{"formula": "HoMgIn", "sg": "P-62m", "xc": "DFT (r2SCAN)", "shear modulus [GPa]": 46, "Young's modulus [GPa]": 110}
{"formula": "Sr4GeN4", "sg": "P21/c, No. 14", "xc": "DFT (r2SCAN)", "bulk modulus [GPa]": 71}
{"formula": "Ac5Sn2O12", "sg": "C2/m, No. 12", "xc": "DFT (r2SCAN)", "states at the Fermi level [per eV per atom]": 0.54}
{"formula": "TlCu2TaS4", "sg": "Ama2, No. 40", "xc": "DFT (r2SCAN)", "powder d [pm/V]": 16.7, "largest d with pump and harmonic polarised alike [pm/V]": 25.4, "Miller ratio [pm/V]": 0.134}
{"formula": "(12-32)-oriented alpha-lithium aluminum hexahydride surface", "xc": "DFT (r2SCAN)", "surface energy [J/m2]": 0.5}
{"formula": "Y6MoO12", "sg": "R-3", "case": "interstitial Y", "xc": "hybrid DFT (HSE06)", "remark": "further charges may be stable", "zero phonon line (hole capture at charge +2) [eV]": 2.44, "relaxation energy (hole capture at charge +2) [eV]": 0.99, "mean phonon energy (hole capture at charge +2) [meV]": 75, "lower bound on the Huang Rhys factor (hole capture at charge +2)": 13.2, "classical barrier to nonradiative capture (hole capture at charge +2) [eV]": 0.53, "emission peak if radiative (hole capture at charge +2) [eV]": 1.45}
{"formula": "TiMoAs2", "sg": "Pmc21, No. 26", "xc": "DFT (r2SCAN)", "density [g/cm³]": 7.30, "energy above competing phases [meV/atom]": 25, "cohesive energy [eV/atom]": 4.67, "states at Fermi level [per eV per atom]": 0.36}
{"formula": "molybdenum(VI) oxide-II", "sg": "P21/m, No. 11", "case": "Ta_Mo", "xc": "r2SCAN+rVV10 with HSE06 band edges", "remark": "further charges may be stable", "zero phonon line (electron capture at charge 0) [eV]": 1.87, "relaxation energy (electron capture at charge 0) [eV]": 1.04, "mean phonon energy (electron capture at charge 0) [meV]": 68, "lower bound on the Huang Rhys factor (electron capture at charge 0)": 15.3, "classical barrier to nonradiative capture (electron capture at charge 0) [eV]": 0.16, "emission peak if radiative (electron capture at charge 0) [eV]": 0.83}